{"compound": "ZrNi2B2 (zirconium nickel boride)", "space_group": "Cmc21, #36", "method": "r2SCAN", "width of hyperbolic range [eV]": 0.00, "mean interband ε2 from 800 to 2500 nm": 38}
{"compound": "LiMgPd2In2", "space_group": "P-3m1", "method": "r2SCAN", "formation energy [eV per atom]": -0.61}
{"compound": "Y2InSn3", "space_group": "Cmmm", "method": "r2SCAN", "interband ε2 (0.5 eV)": 64, "interband ε2 (0.75 eV)": 64, "interband ε2 (1 eV)": 41, "interband ε2 (1.25 eV)": 29, "interband ε2 (1.5 eV)": 25, "interband ε2 (2 eV)": 18}
{"compound": "RbLaO2 (rubidium lanthanum oxide)", "space_group": "R-3m, #166", "system": "p-type carriers", "method": "HSE06 + SOC", "Seebeck coefficient at 600 K (doping 1e+18 per cm³) [μV/K]": 808, "Seebeck coefficient at 600 K (doping 1e+19 per cm³) [μV/K]": 609, "Seebeck coefficient at 600 K (doping 1e+20 per cm³) [μV/K]": 412, "Seebeck coefficient at 600 K (doping 1e+21 per cm³) [μV/K]": 226}
{"compound": "YZrO2N", "space_group": "P63cm, #185", "method": "r2SCAN", "volume [Å³ per atom]": 13.9}
{"compound": "InGaN2 (indium gallium nitride)", "space_group": "Pmc21, #26", "system": "carbon-on-nitrogen substitution, 2a site (0, 0.18, 0.6), in equilibrium with the host's decomposition products", "method": "r²SCAN with HSE06 band edges", "remark": "further charges may be stable", "formation energy with Fermi level in mid gap [eV]": 3.25}
{"compound": "Au2Se (gold selenide)", "space_group": "P4/nmm, #129", "method": "HSE06", "computed band gap [eV]": 0.33}
{"compound": "Li2HgGeO4", "space_group": "I-42m, #121", "method": "r²SCAN shifted to the HSE06 gap", "computed onset above band gap [eV]": 0.57, "onset of direct absorption at 10 per μm [eV]": 3.73, "direct absorption at 589 nm [per μm]": 0.00, "efficiency of an ideal solar cell 0.5 μm thick by direct absorption [%]": 2.6}
{"compound": "MnFeZn2 intermetallic", "space_group": "P4mm, #99", "method": "r2SCAN", "site moments (Mn) [μB]": 3.69, "site moments (Fe) [μB]": 2.89}
{"compound": "CsYbInTe3 (cesium ytterbium indium telluride)", "space_group": "Cmcm, #63", "method": "r²SCAN+rVV10", "states at the Fermi level per eV per atom of its element (Yb 5d)": 0.025, "states at the Fermi level per eV per atom of its element (Yb 4f)": 2.94, "states at the Fermi level per eV per atom of its element (In 5s)": 0.13, "states at the Fermi level per eV per atom of its element (In 5p)": 0.042, "states at the Fermi level per eV per atom of its element (Te 5s)": 0.006, "states at the Fermi level per eV per atom of its element (Te 5p)": 0.050}
{"compound": "Zr2MoC3", "space_group": "P63/mmc", "system": "(10-13) surface", "method": "r2SCAN", "surface energy [J/m²]": 2.61}
{"compound": "RhSbS", "space_group": "P213, #198", "system": "p-type carriers", "method": "r²SCAN + SOC", "remark": "The undoped crystal's own electrons and holes change the coefficient by 10 μV/K or more up to 10¹⁸ per cm³ at 900 K, and the second set's often at heavier doping and lower temperature too. Those values hang on the gap, and on giving electrons and holes the same relaxation time. r2SCAN usually makes a gap too narrow. HSE06 gives these bands a gap of 1.43 eV", "Seebeck coefficient at 900 K (doping 1e+18 per cm³) [μV/K]": 504, "Seebeck coefficient at 900 K (doping 1e+19 per cm³) [μV/K]": 518, "Seebeck coefficient at 900 K (doping 1e+20 per cm³) [μV/K]": 327, "Seebeck coefficient at 900 K (doping 1e+21 per cm³) [μV/K]": 149}